With r2SCAN meta-GGA, we obtain for the (110) facet of Li₄Sr₂CaSi₂N₆ (space group C2/m) a surface energy per unit area of 1.1 J m⁻².
With r²SCAN+rVV10, we obtain for MgGaAlTe₂Se₂ (space group P1) (temp. 600 K) a phonon thermal conductivity (κ_ph) of 2.8 W/(m K), an isotopically pure lattice thermal conductivity of 2.8 W/(m K), a κ_L at 100 nm grain size of 1.9 W/(m K), a lattice thermal diffusivity α_L of 2.0 mm²/s, a ρc_v of 1.42 MJ/(m³ K) and a heat-capacity-weighted anharmonic linewidth (% of frequency) of 2.2.
With HSE06+BSE, we obtain for Al₃GaO₄ (space group C2) (biaxially strained by +2% in the (001) plane) a median optical excitation energy of 6.053 eV.
Calculations on Sc₂As (space group P-62m) with HSE06 hybrid DFT (remark: doubtful: the average over energy may be far from the value at the Fermi level itself, and can even change the other way) yield an electronic density of states near the Fermi level (within about 0.2 eV) of 0.781 states/eV per atom.
Calculations on Ba₈RhAs₃Cl₄ (space group R-3m) with r²SCAN+rVV10 yield an arsenic 4p occupation number per atom of 5.0, an arsenic 4p band centre (filled states only, valence band top at zero) of -0.40 eV, a chlorine 3p occupation number per atom of 5.8 and a chlorine 3p band centre (filled states only, valence band top at zero) of -4.64 eV.
Calculations on SrLaRh₄ (space group F-43m) with r2SCAN meta-GGA yield a reflectance at 450 nm of 48 %, a reflectance at 550 nm of 57 %, a reflectance at 633 nm of 69 % and a reflectance at 650 nm of 69 %.
With r2SCAN meta-GGA, we obtain for the (100) surface of La2PtCu (space group Pmc21) (ending in LaPt over LaCu) a work function φ of 2.9 eV.
Calculations on nickel germanide (space group P2₁3) with DFT (PBEsol) yield a ΔH_f of -0.2 eV atom⁻¹.
Calculations on Ba₃Sc₄O₉ (space group R3) (same cell size and shape as Sr₃Sc₄O₉) with DFT (PBEsol) yield a theoretical VBM–CBM gap of 3.6 eV.
With r2SCAN meta-GGA, we obtain for lithiowodginite (LiTa₃O₈) a rigidity modulus of 69 GPa and a modulus of elasticity in tension of 174 GPa.
Calculations on C₁₃H₁₄BrCuN₃O₆ (space group P-1) with r²SCAN+rVV10 yield a main component V_zz of the EFG tensor at Cu of -4.90 ×10²¹ V/m², a η of the EFG at Cu of 0.22, a magnitude of e²qQ/h at the Cu site of 26.0 MHz, a highest-frequency Cu NQR line of 13.1 MHz, a main component V_zz of the EFG tensor at Br of 74.4 ×10²¹ V/m² and a η of the EFG at Br of 0.10.
With r2SCAN meta-GGA, we obtain for Zr₄Mo₃ (space group P6/mmm) a bulk modulus of 147 GPa.
Calculations on SrAl2SnS6 (space group C2/c) with r²SCAN+rVV10 yield a 11 component of the elastic stiffness tensor in Voigt notation of 101 GPa, a 12 component of the elastic stiffness tensor in Voigt notation of 33.6 GPa, a 13 component of the elastic stiffness tensor in Voigt notation of 41.4 GPa, a 22 component of the elastic stiffness tensor in Voigt notation of 85.0 GPa, a 23 component of the elastic stiffness tensor in Voigt notation of 36.9 GPa and a 33 component of the elastic stiffness tensor in Voigt notation of 102 GPa.
Calculations on ZrTi2Fe (space group P4/mmm) with r2SCAN meta-GGA yield a magnitude of e²qQ/h at the Ti site of 5.34 MHz, a highest-frequency Ti NQR line of 1.14 MHz, a main component V_zz of the EFG tensor at Fe of -0.32 ×10²¹ V/m² and a η of the EFG at Fe of 0.00.
With r2SCAN meta-GGA, we obtain for SrAg2SiSe3S (space group P1) (remark: signs depend on the cell's orientation) a nonlinear optical coefficient d11 of 6.88 pm/V, a nonlinear optical coefficient d22 of 6.30 pm/V, a nonlinear optical coefficient d33 of -3.39 pm/V, a nonlinear optical coefficient d23 of -1.82 pm/V, a nonlinear optical coefficient d13 of -1.38 pm/V and a nonlinear optical coefficient d16 of 1.10 pm/V.
Calculations on La_Sr in strontium metavanadate (space group C2/m) (under the most favorable growth conditions for the defect) with r²SCAN with HSE06 band edges (remark: The perfect crystal gains by a distortion that a defect or a carrier set off in another calculation, so it is probably unstable at 0 K, and these numbers are for the undistorted form) yield a defect formation energy at mid-gap of -0.14 eV.